Simulation summary

## beta-manganese(IV) oxide, start: r²SCAN
spin-polarised G0W0 from r2SCAN (with PBE+U's spin-orbit coupling added) results
splitting of the conduction edge between the spins by G0W0 from r2SCAN with spin-orbit coupling: 0.00 eV
margin from the conduction edge up to the lowest empty d level by G0W0 from r2SCAN with spin-orbit coupling: 0.00 eV